Simulation summary

r²SCAN+SOC gives PdAu3 (space group Fmmm) a conventional cell volume (16 atoms) of 266.9 Å³ and a volume per atom of 16.68 Å³.